Simulation summary

compound  method  minimum atom–atom distance between film and substrate [Å]  interface dipole potential step ΔV [eV]
film of Mg(10-11) (P63/mmc) on HfS3(001) (P21/m)  r2SCAN+rVV10  2.45  -0.76